Computed values

Within PET-MAD, harmonic, at constant volume, on a structure that the potential relaxed and DFT didn't, TaNF2 (P21/c) is found to have a lattice specific heat C_v at 298 K (harmonic phonons, ML potential) of 76.4 J/(mol K).